Simulation summary

| compound | symmetry | theory | result |
|---|---|---|---|
| Ca3Zn4Ge2 | C2/m | r²SCAN | unscreened Drude plasma frequency ħω_p 3.79 eV; smallest principal value of unscreened ħω_p 3.05 eV; lowest bulk plasmon energy 13.07 eV; plasmonic figure of merit −ε′/ε″ at 633 nm 0.13; total solar absorptance of an opaque surface 45 %; T_vis of a 10 nm film 26 % |
| ZrSi2 | Pnma | r²SCAN | unscreened Drude plasma frequency ħω_p 2.43 eV; smallest principal value of unscreened ħω_p 2.20 eV; lowest bulk plasmon energy 18.08 eV; total solar absorptance of an opaque surface 45 %; T_vis of a 10 nm film 19 %; spectral extent of optical hyperbolicity 0.00 eV |
| Y2Fe3Al | P63/mmc | r²SCAN | unscreened Drude plasma frequency ħω_p 2.02 eV; lowest bulk plasmon energy 15.09 eV; total solar absorptance of an opaque surface 42 %; T_vis of a 10 nm film 23 %; spectral extent of optical hyperbolicity 0.00 eV; average interband ε₂ between 800 and 2500 nm 39 |
| CaNbVIr₂ | I-4m2 | r²SCAN | unscreened Drude plasma frequency ħω_p 3.14 eV; lowest bulk plasmon energy 13.21 eV; total solar absorptance of an opaque surface 49 %; T_vis of a 10 nm film 27 %; spectral extent of optical hyperbolicity 0.00 eV; average interband ε₂ between 800 and 2500 nm 32 |
| Ca3Cu2Ag4 | C2/m | r²SCAN | unscreened Drude plasma frequency ħω_p 5.01 eV; smallest principal value of unscreened ħω_p 3.83 eV; lowest bulk plasmon energy 8.44 eV; plasmonic figure of merit −ε′/ε″ at 633 nm 0.73; total solar absorptance of an opaque surface 31 %; T_vis of a 10 nm film 34 % |
| Ca₂Au | C2/m | r²SCAN | unscreened Drude plasma frequency ħω_p 3.87 eV; smallest principal value of unscreened ħω_p 3.43 eV; lowest bulk plasmon energy 2.93 eV; width of the transparency window above the plasmon 0.00 eV; plasmonic figure of merit −ε′/ε″ at 633 nm 1.4; total solar absorptance of an opaque surface 29 % |
| ZrNi₃ | R-3m | r²SCAN | unscreened Drude plasma frequency ħω_p 2.38 eV; smallest principal value of unscreened ħω_p 2.23 eV; lowest bulk plasmon energy 9.81 eV; total solar absorptance of an opaque surface 40 %; T_vis of a 10 nm film 10 %; spectral extent of optical hyperbolicity 0.00 eV |
| Sr₂Pd₂Ag | C2/c | r²SCAN | unscreened Drude plasma frequency ħω_p 3.48 eV; smallest principal value of unscreened ħω_p 3.00 eV; lowest bulk plasmon energy 6.66 eV; plasmonic figure of merit −ε′/ε″ at 633 nm 0.19; total solar absorptance of an opaque surface 47 %; T_vis of a 10 nm film 40 % |